Calculated properties

crystal; space group; system; measured; theory; remark; result
CrMoSiO6; P42nm; temperature: 300; -; Boltzmann equation in r2SCAN+U; without scattering by spins; "mean phonon thermal conductivity κph at room temperature calculated using r2SCAN with a Hubbard U correction 30.3 W/m·K; smallest principal value of the lattice thermal conductivity tensor at room temperature from the Boltzmann transport equation with r²SCAN+U 30.19 W/m·K; lattice thermal conductivity anisotropy κ_max/κ_min at room temperature (r2SCAN+U, BTE) 1.02"
CoPt4Zn; No. 123; -; -; r2SCAN; -; "d ln M/d ln V 0.25; modulus of hydrostatic compression 230 GPa"
Ca2Pt4AgGe3; No. 115; -; -; r2SCAN; -; "imaginary part of the dielectric constant due to interband transitions at 0.5 eV 68; imaginary part of the dielectric constant due to interband transitions at 0.75 eV 44; imaginary part of the dielectric constant due to interband transitions at 1 eV 24; imaginary part of the dielectric constant due to interband transitions at 1.25 eV 23; imaginary part of the dielectric constant due to interband transitions at 1.5 eV 22; imaginary part of the dielectric constant due to interband transitions at 2 eV 13"
(0001)-oriented NaSiBO4 surface; No. 173; -; -; r2SCAN; may be polar; γ_surf 1.2 J/m²
TiVCr; Imma; -; -; r2SCAN; -; "CIE 1976 lightness 84; CIELAB a* 2; CIELAB b* 3; C* value in CIELAB color space 3"
Fe2PdCl6; C2/c; -; -; r2SCAN+U+rVV10; -; "electric field gradient Vzz at Fe 17.3 ×10²¹ V/m²; quadrupole asymmetry parameter for iron 0.20"
Ag8SF6; No. 148; -; -; HSE06 with spin-orbit coupling where it matters, over all directions; -; me* 0.41 m_0
LaMgSi; No. 62; -; -; r2SCAN; -; "minimum Mg–Si interatomic distance 2.75 Å; minimum La–Si interatomic distance 3.17 Å"
sphalerite-type cadmium selenide; -; -; "CdSe (P63mc): electronic permittivity = 6.1; CdSe (hexagonal, 6mm, P63mc): refractive index = 2.54 (at 1150 nm, uniaxial)"; r2SCAN+rVV10 shifted to the HSE06 gap; -; "long-wavelength refractive index 2.49; electronic dielectric constant 6.19; 589 nm refractive index 2.69; lowest photon energy with direct absorption coefficient α_dir ≥ 1 μm⁻¹ 1.55 eV; calculated blueshift of the absorption onset from the bandgap 0.02 eV; lowest photon energy with direct absorption coefficient α_dir ≥ 10 μm⁻¹ 2.86 eV"
V2O3(SeO3)2; No. 14; F incorporated on the O sublattice (F_{O}), site 4e at 0.06 0.54 0.84, in the growth that favours it most; -; r2SCAN+rVV10 with HSE06 band edges; further charges may be stable; formation energy ΔEf with the Fermi level at the center of the bandgap -0.14 eV
CaY2HfAs4; No. 10; -; -; r2SCAN; -; "4d orbital population per Y atom (occupied states) 2.0; 5d orbital population per Hf atom (occupied states) 2.7; 4s orbital population per As atom (occupied states) 1.6; EF-referenced center of mass of the occupied As 4s partial DOS -10.44 eV; 4p orbital population per As atom (occupied states) 4.1; EF-referenced center of mass of the occupied As 4p partial DOS -2.34 eV"
(001)-oriented Cu2HgGeSe2S2 surface; No. 5; terminated by a half layer of Hg over Se; -; r2SCAN; -; "averaged surface energy E_surf 0.39 J/m²; average of the principal surface stresses (mean of both faces, tension positive) 0.1 N/m"
LiCuIn4; No. 97; -; -; r2SCAN; -; bulk modulus B 52 GPa
ZrTiRu; No. 129; -; -; r2SCAN; -; "wavelength of the reflectance dip 420 nm; dip reflectance 53 %"
Y2NiAlSi; No. 44; -; -; r2SCAN; -; "real part of the dielectric constant at a wavelength of 633 nm -3.9; ε″(633 nm) 16"
InB3N2Sb2; No. 25; -; -; LDA; -; calculated band-gap energy 0.0 eV
Nb6InBi; No. 200; -; -; rev-vdW-DF2; doubtful: it includes the strain energy of another functional's geometry; energy of mixing ΔE_mix (reference states: Nb3In and Nb3Bi, both in space group Pm-3n) 7.973 meV/atom
KNO3 phase IV; Pnma; -; -; r2SCAN; -; "N quadrupolar coupling constant CQ (absolute value) 0.073 MHz; highest N NQR frequency 0.068 MHz"
Li2TlBiCl6; No. 148; -; -; DD-RSH-CAM; -; "calculated largest spacing between adjacent energy levels near the Fermi level 5.243 eV; calculated occupied-unoccupied gap 5.243 eV"
LiLa2NbO6; No. 14; -; -; r2SCAN; -; "shear modulus of elasticity 56.9 GPa; E 144 GPa; ν 0.27; density 6.10 g/cm^3; modulus of hydrostatic compression 101 GPa; universal anisotropic index 0.52"
MnNiSn; No. 216; -; -; r2SCAN; -; magnetic moment 1.2 μB per atom
TaZr2CN2; No. 44; -; -; TM; -; E_form -1.4 eV/atom
V2CrMn3; No. 123; -; -; r2SCAN; -; bulk modulus B 93 GPa
FrCaAsO4; P21/m; -; -; r2SCAN; -; "electric field gradient Vzz at Fr -20.9 ×10²¹ V/m²; quadrupole asymmetry parameter for francium 0.89; electric field gradient Vzz at Ca -1.70 ×10²¹ V/m²; quadrupole asymmetry parameter for calcium 0.48; Ca quadrupolar coupling constant CQ (absolute value) 1.67 MHz; highest Ca NQR frequency 0.350 MHz"
GaPoBr; No. 14; Ga vacancy (VGa); -; HSE06; -; "E(−/2−) - E_VBM 1.79 eV; E_CBM - E(−/2−) 0.40 eV; E(2−/3−) - E_VBM 1.87 eV; E_CBM - E(2−/3−) 0.32 eV"
ErOBr; No. 129; -; -; r2SCAN+rVV10; 4f levels left out; "E_above_hull 0.0 meV/atom; density 7.43 g/cm^3"
Ca2BiNbO6; No. 148; -; -; MACE-MPA-0 (machine-learned potential); without LO-TO splitting; highest phonon wavenumber at q = 0 (without LO–TO splitting) 686 cm^-1
A-lanthana; -; lanthanum–oxygen divacancy (VLa–VO); -; r2SCAN; "the host may rearrange around v_La–v_O(+1); the host may rearrange around v_La(-1)"; Eb (V_{La}^{-} + V_{O}^{2+} -> (V_{La}–V_{O})^{+}, > 0 is attractive) 1.16 eV
CaCo; No. 166; -; -; r2SCAN+rVV10; -; "Ca 3d PDOS at EF (states/eV/Ca atom) 0.26; Co 3d PDOS at EF (states/eV/Co atom) 0.53"
Na2CuAs; No. 63; -; -; HSE06 + spin-orbit coupling; -; "a-axis electrical conductivity per relaxation time σ/τ of the undoped material at 600 K 1.4e-05 ×10¹⁸ per Ω m s; a-axis electrical conductivity per relaxation time σ/τ of the undoped material at 900 K 0.0017 ×10¹⁸ per Ω m s; relaxation-time-normalized electrical conductivity of the undoped crystal parallel to the b axis at 600 K 1.3e-05 ×10¹⁸ per Ω m s; relaxation-time-normalized electrical conductivity of the undoped crystal parallel to the b axis at 900 K 0.0018 ×10¹⁸ per Ω m s; intrinsic electrical conductivity in the c direction divided by the relaxation time at 600 K 3.3e-05 ×10¹⁸ per Ω m s; intrinsic electrical conductivity in the c direction divided by the relaxation time at 900 K 0.0048 ×10¹⁸ per Ω m s"
Mg2CdZnS4; No. 121; Li incorporated on the Mg sublattice (LiMg); -; r2SCAN with HSE06 band edges; -; "number of unpaired electrons in the +1 charge state 0.00; number of unpaired electrons in the 0 charge state 1; number of unpaired electrons in the -1 charge state 0.00"
4H-SiC; P63mc; As on Si's site next to Be on Si's site; -; r2SCAN; at or just beyond a band edge in HSE06; E(+/0) - E_VBM -0.22 eV